r2SCAN run on SrPbBi (space group P63/mmc, #194) finished: intermediate-to-maximum principal plasma frequency ratio = 0.55